At the r²SCAN level, LaY2AlO6 (space group Cmc21) shows a unit cell volume of 553.1 Å³ and a number of formula units Z of 4.

According to r²SCAN+D3(BJ), VSn2Se6 (space group #12) has a conventional cell volume (18 atoms) of 435.3 Å³.